Calculated properties

When antifluorite Na2Se (space group Fm-3m) is calculated with DFT-PBE, the bulk elastic modulus is 24 GPa.